SiH2F2 [P21/c]
functional: r2SCAN+D4
net spin moment: 0.00 Bohr magnetons per atom